Calculations on GaBiTeSe [Cm] with DFT-r2SCAN yield a mean distance from Te to its 6 nearest neighbours of 3.139 Å and a mean distance from Se to its 6 nearest neighbours of 3.025 Å.